Calculated properties

Cu3NbS2Te2 (space group Cmm2) by PET-OMat-S (machine-learned potential) → cell volume V (16 atoms) 363.4 Å³, volume per atom 22.71 Å³